{"compound": "SrYNiO4", "space_group": "I4mm, no. 107", "method": "r²SCAN+U", "d ln M/d ln V": 1.22, "hydrostatic bulk modulus [GPa]": 153}
{"compound": "InW3O9", "space_group": "P6mm, no. 183", "method": "r²SCAN+U", "ρλ figure of merit along the worst transport axis [×10⁻¹⁶ Ω m²]": 52.0, "current spin polarization [%]": 20}
{"compound": "FeIr3", "space_group": "Cmmm, no. 65", "method": "r2SCAN", "ħω_p [eV]": 5.95, "rms Fermi velocity ⟨v_F²⟩^(1/2) [×10⁵ m/s]": 4.82, "interconnect figure of merit ρλ [×10⁻¹⁶ Ω m²]": 7.83, "ωp,min [eV]": 5.03, "plasma frequency along the direction where it is highest [eV]": 7.38, "ρλ along the most favorable axis [×10⁻¹⁶ Ω m²]": 5.71}
{"compound": "diamond cubic Si", "space_group": "Fd-3m", "system": "Ba on Si's site", "method": "r²SCAN with HSE06 band edges", "full width at half maximum of the emission band at room temperature for electron capture at charge +1 [eV]": 0.20}
{"compound": "Li8SnGeO8", "space_group": "Amm2", "system": "+3% shear strain between [010] and [001]", "method": "r2SCAN", "calculated lowest direct band-gap energy E_dir [eV]": 3.936}
{"compound": "alpha-mercury sulfide", "system": "Hg-on-S antisite (Hg_S), growth conditions giving the lowest defect formation energy", "method": "r²SCAN+rVV10 with HSE06 band edges", "remark": "further charges may be stable", "defect formation energy at the valence band maximum (q = -4) [eV]": 9.95}
{"compound": "NiAs-type CoSe", "space_group": "P63/mmc", "system": "(10-10) surface, ending in Se over 2 Co", "method": "r2SCAN", "surface formation energy [J/m²]": 0.7}
{"compound": "MgAl2S4", "space_group": "R-3m", "system": "at 600 K", "method": "r²SCAN+rVV10", "Λ_median of heat-carrying phonons [nm]": 25, "thermal-conductivity-weighted median phonon group velocity [km s⁻¹]": 3.2, "median lifetime of heat-carrying phonons [ps]": 6.0}